First-principles data

Compound, Theory, Remark, Volume change on formation from the elements [%], Enthalpy of formation from the elements [eV/atom], Energy with respect to the most stable combination of other phases [eV/atom]
NiZn with Co on 1 of 10 Ni sites and Al on 5 of 10 Zn sites, DFT (r2SCAN), -, -9.20, -0.4458, 0.0058
Ag-doped Pd5Al3 (Ag on 8/20 Pd sites), DFT (r2SCAN), it fails the test of stability, -5.53, -0.5717, 0.1284
AuSn2 with Pd on 1 of 8 Au sites and Ga on 3 of 16 Sn sites, DFT (r2SCAN), -, 1.68, -0.1818, 0.0307
Sn-doped AuAl (Sn on 4/12 Al sites), DFT (r2SCAN), -, 1.75, -0.284, 0.050
Pd8Al21 with Co on 2 of 16 Pd sites and Zn on 17 of 42 Al sites, DFT (r2SCAN), it fails the test of stability, -1.78, -0.471, 0.064
Pd20Sb7 in which Ag and Sn respectively replace 8 of 20 Pd and 3 of 7 Sb atoms, DFT (r2SCAN), -, -10.26, -0.3189, 0.0396
Zn-doped Pt3Sb2 (Zn on 2/8 Sb sites), DFT (r2SCAN), it fails the test of stability, -7.40, -0.348, 0.068
Ag3Sn in which Pt and Bi respectively replace 4 of 18 Ag and 1 of 6 Sn atoms, DFT (r2SCAN), it fails the test of stability, -6.66, -0.110, 0.12